crystal  symmetry  method  volume of the unit cell (16 atoms) [Å³]
Ra2Na3AgSi2S8  P2  DFT (PBEsol)  386.0